HSE06 run on Cu₃NbS₂Se₂ (Cmm2, No. 35) finished: computed direct gap E_g^dir = 2.85 eV
r²SCAN+rVV10 and r²SCAN run on zincblende MgSe (F4̄3m, No. 216) finished: largest longitudinal component of the piezoelectric stress tensor in any direction = 0.28 C/m², maximum d_33 over all directions = 5.5 pC/N, max. shear d coefficient = 9.5 pC/N, magnitude of the hydrostatic piezoelectric strain constant = 0.0 pC/N, maximum longitudinal piezoelectric voltage coefficient g_33* = 90.1 mV m/N, maximum k_t² = 1.6 %
r²SCAN run on Rh₂Sn₃Y₂ (C2/m, No. 12) finished: C44 = 68.4 GPa, C55 = 48.6 GPa, C66 = 43.4 GPa, C15 = 4.5 GPa, C25 = -7.3 GPa, C35 = 17.8 GPa
r²SCAN run on Pt6CuSb (P4/mmm) finished: Pt 5d projected DOS at the Fermi level (states/eV per Pt atom) = 0.86, Cu 3d projected DOS at the Fermi level (states/eV per Cu atom) = 0.29, Sb 5s projected DOS at the Fermi level (states/eV per Sb atom) = 0.023, Sb 5p projected DOS at the Fermi level (states/eV per Sb atom) = 0.094
PBEsol run on Mo₃NiRh₂ (P6̄m2, No. 187) finished: density of states N(E) averaged over approximately E_F ± 0.2 eV = 0.953 states/eV per atom, G_Hill = 90.70 GPa, polycrystalline Young's modulus (Hill) = 245.1 GPa, elastic stiffness c11 = 371.8 GPa, elastic stiffness c12 = 267.4 GPa, elastic stiffness c13 = 177.5 GPa
r²SCAN run on Au₃InSb₂ (I4/mmm, No. 139) finished: absorption cross section per unit volume of a small sphere in water from 400 to 700 nm = 7.7 μm²/μm³, absorption cross section per unit volume of a small sphere in water from 700 to 1350 nm = 2.1 μm²/μm³
r²SCAN run on Sr5Ga2Al3Sn (P-6m2) finished: ρλ product along the least favorable axis = 45.9 ×10⁻¹⁶ Ω m²
r²SCAN+rVV10 run on YPSe3S (P-1) finished: density-of-states mass m_d* for holes = 3.5 mₑ, VB effective density of states at room temperature = 1.6e+20 per cm³, energy separation ΔE to the next valence band = 0.10 eV
r²SCAN+U run on RbMnCl2F (P4/mmm) finished: magnetic moment = 0.00 Bohr magnetons per atom
r²SCAN+rVV10 run on cubic CdS(111)A on top of trigonal Ge₂As₂Te₅(0001) finished: ideal work of separation (W_sep) = 0.40 J m⁻², minimum distance across the interface d_min = 3.14 Å, interface dipole = 0.46 eV
r²SCAN run on SrGa2P2 (R-3m) finished: shear modulus = 49 GPa, Young's modulus E = 119 GPa
r²SCAN run on BaBi2O4 (C2/m), (60-1) surface finished: surface energy = 0.15 J m⁻²
r²SCAN run on B₄BaBi₂O₁₀ (P2₁/c, No. 14) finished: mean net atomic charge of Ba from Bader analysis = 1.67 e, mean net atomic charge of Bi from Bader analysis = 1.99 e, mean net atomic charge of B from Bader analysis = 2.42 e, mean net atomic charge of O from Bader analysis = -1.53 e
r²SCAN run on double perovskite Ba₂HoO₆Os finished: formation energy per atom = -2.80 eV/atom
HSE06 run on O₆Rh₃Zn (Cmmm, No. 65) finished: max abs(m) in Rh atomic spheres = 0.81 Bohr magnetons
r²SCAN+rVV10 run on HgRb₂S₈U₃ (Cm, No. 8) finished: cell volume per atom = 31.3 Å3/atom
r²SCAN with HSE06 band edges run on stannite Cu2HgGeS4 (I-42m), Hg on Cu's site, in the growth that favours it most (remark: further charges may be stable) finished: defect formation energy of the +1 charge state for E_F at the valence band edge = -0.19 eV, defect formation energy of the 0 charge state for E_F at the valence band edge = 0.88 eV
TM run on B₂CoNi (Amm2, No. 38) finished: density of states N(E) averaged over approximately E_F ± 0.2 eV = 0.501 states/eV per atom, average Fermi velocity = 3.378 10⁵ m/s
r²SCAN+U run on CrHg₂O₆Pa (R3̄, No. 148) finished: conduction-band density-of-states effective mass = 0.65 mₑ, effective density of states in the conduction band at room temperature = 1.3e+19 per cm³, separation between the lowest conduction band and the next one of the same spin = 0.72 eV, hole mass = 2.7 mₑ, density-of-states mass m_d* for holes = 4.3 mₑ, VB effective density of states at room temperature = 2.3e+20 per cm³
r²SCAN run on HfNiZn2 (Cmcm) finished: Hf 5d projected DOS at the Fermi level (states/eV per Hf atom) = 0.67, Ni 3d projected DOS at the Fermi level (states/eV per Ni atom) = 0.38, Zn 3d projected DOS at the Fermi level (states/eV per Zn atom) = 0.010
HSE06 run on HfP₂Ru₂ (I4/mmm, No. 139) finished: elastic stiffness c33 = 444.6 GPa, elastic stiffness c44 = 82.53 GPa, Poisson's ratio from the Hill-averaged bulk and shear moduli = 0.299, v_L (polycrystal) = 6.220 km/s, transverse wave speed c_T in a polycrystalline solid = 3.330 km/s, elastic Debye temperature θ_D = 456.2 K
r²SCAN run on double perovskite MgNd₂O₆Ti (remark: 4f levels left out) finished: convex hull distance ΔE_hull = 0.0 meV per atom, density = 6.36 g/cc
r²SCAN+rVV10 with HSE06 band edges run on orthorhombic CrB(111) on a rhombohedral NaTmS₂(0001) substrate (remark: this method failed a lab check: a barrier's change between two metals on one substrate; 4f levels left out) finished: electron Schottky barrier = 2.81 eV, hole Schottky barrier = 0.35 eV
TASK run on CaMgTe2 (P-4m2) finished: computed E_g = 4.30 eV
r²SCAN shifted to the HSE06 gap run on TlY2PuO8 (Cmmm) finished: RI (long-wavelength limit) = 2.21, ion-clamped dielectric constant = 4.88, index of refraction n for 589 nm light = 2.33, long-wavelength refractive-index anisotropy = 0.157, optical birefringence at 589 nm = 0.188, Abbe no. = 11
PBEsol run on LuSTe₃Tl₂Y (Pm, No. 6), with the lattice vectors of LaYTl₂Te₃S finished: lowest optical phonon frequency at Γ (imaginary shown as negative) = 25.07 cm^-1
r²SCAN run on AsC₂S₃Y₆ (C2/m, No. 12) finished: C11 = 201 GPa, C12 = 38.5 GPa, C13 = 50.6 GPa, C22 = 197 GPa, C23 = 68.6 GPa, C33 = 180 GPa
r²SCAN+rVV10 run on Ba₃NP (Pmc2₁, No. 26) finished: B/G = 2.77, longitudinal speed of sound = 3.05 km/s, transverse wave speed c_T = 1.50 km/s, Debye sound velocity v_D = 1.69 km/s, Debye temp. = 160 K, theoretical minimum κ_L = 0.34 W/m-K
r²SCAN run on LaO₆SbSn (P312, No. 149), 300 K finished: force from third-order IFCs as % of that from second-order IFCs at classical thermal displacements = 14, 100 × τ_4ph⁻¹/τ_total⁻¹ for heat-carrying modes = 4, percentage of lattice thermal conductivity from wave-like tunnelling = 2
r²SCAN run on Cu₂PtTiZn (P2₁/m, No. 11) finished: ρλ product along the least favorable axis = 36.3 ×10⁻¹⁶ Ω m²
r²SCAN run on CoIrRh₂ (Pmmm, No. 47) finished: mean net atomic charge of Co from Bader analysis = 0.43 e, mean net atomic charge of Rh from Bader analysis = -0.11 e, mean net atomic charge of Ir from Bader analysis = -0.21 e
r²SCAN+U+rVV10 run on MoH2Br6 (P-1) finished: VB effective density of states at room temperature = 5.8e+19 per cm³, VB1–VB2 splitting in the spin channel of the VBM = 0.51 eV, energy separation between the spin-up and spin-down valence-band maxima = 0.62 eV